Simulation summary

ZnPtNiMg (space group F-43m)
functional: SCAN
cell volume V: 213.0 Å³
number of atoms in the cell: 16

baddeleyite-type titanium(IV) oxide
functional: LDA+U
unit cell volume (12 atoms): 114.3 Å³

Ni4AgPtFe2 (space group P4/mmm)
functional: DFT (LDA)
unit cell volume (8 atoms): 93.40 Å³
volume per atom: 11.67 Å³

InNiRuZr (space group F-43m)
functional: r2SCAN+rVV10
unit cell volume: 257.2 Å³
number of atoms in the cell: 16

FrKScAgCl6 (space group F-43m)
functional: TPSS
unit cell volume (40 atoms): 1160 Å³

Mg3Li2GeSi (space group R3m)
functional: DFT-HSE06
volume of the unit cell (hexagonal axes): 387.4 Å³
number of formula units Z: 3

Mo2W2Ta (space group C2/m)
functional: PET-OMat-S (machine-learned potential)
cell volume V (10 atoms): 163.6 Å³
volume per atom: 16.36 Å³

MgAgAu (space group P-3m1)
functional: DFT-r2SCAN
volume of the conventional unit cell: 105.4 Å³
number of formula units Z: 2
volume per atom: 17.57 Å³

HfCdF6 (space group Fm-3m)
functional: DFT-r2SCAN
cell volume V (Z = 4): 598.2 Å³

CuRh3Zr4 (space group Pmmm)
functional: DFT-r2SCAN
unit cell volume (Z = 1): 140.5 Å³

TlAuK6Se3 (space group P63mc)
functional: r2SCAN+rVV10
unit-cell volume (22 atoms): 735.7 Å³

Ra3NaSbO6 (space group C2/c)
functional: DFT-r2SCAN
unit-cell volume: 826.8 Å³
number of atoms in the cell: 44

PtCo3 (space group P2/m)
functional: DFT-r2SCAN
unit cell volume: 96.56 Å³
number of formula units Z: 2

Au3CaSi (space group I4mm)
functional: DFT-r2SCAN
unit cell volume (10 atoms): 202.3 Å³
volume per atom: 20.23 Å³

Co5Mn2 (space group C2/m)
functional: MACE-MPA-0 (machine-learned potential)
volume of the conventional unit cell: 151.5 Å³
number of formula units Z: 2

Rh2ThGe2 (space group I4/mmm)
functional: DFT-r2SCAN
volume of the unit cell (10 atoms): 181.3 Å³

LaTh (space group Pm-3m)
functional: SevenNet-0 (machine-learned potential)
cell volume (2 atoms): 67.23 Å³

Si5GeC4 (space group Imm2)
functional: DFT-r2SCAN
unit cell volume: 238.4 Å³
number of formula units Z: 2

Pb2SSe (space group P4/nmm)
functional: SevenNet-l3i5 (machine-learned potential)
conventional cell volume: 228.9 Å³
number of formula units Z: 2

ZnPdBaP2 (space group I-4m2)
functional: DFT-r2SCAN
unit cell volume: 207.3 Å³
number of atoms in the cell: 10

LaFe4Ge6 (space group I-42m)
functional: DFT-r2SCAN
unit cell volume (22 atoms): 353.8 Å³

Rb2RuO4 (space group Pnma)
functional: DFT-r2SCAN
volume of the unit cell (28 atoms): 556.1 Å³

AgNiTi4 (space group P4/mmm)
functional: DFT-PBEsol
unit-cell volume (Z = 1): 92.31 Å³
volume per atom: 15.38 Å³

NaFeF3 (space group Cmcm)
functional: DFT-PBE
unit-cell volume: 244.2 Å³
number of formula units Z: 4